Computed values

When orthorhombic copper germanate is calculated with DFT-PBEsol, the frontier d bandwidth Wd is 1.15 eV, the magnitude of the largest tight-binding hopping matrix element of the frontier d bands is 0.189 eV, the dimension of the network formed by the dominant hoppings tij is 1 and the spread in frontier d-orbital energies εd is 0.00 eV.
When NaV2O2F5 [I4/mmm] (bands: r2scan) is calculated with DFT-r2SCAN, the frontier d bandwidth Wd is 1.15 eV, the magnitude of the largest tight-binding hopping matrix element of the frontier d bands is 0.137 eV, the dimension of the network formed by the dominant hoppings tij is 2 and the spread in frontier d-orbital energies εd is 0.00 eV.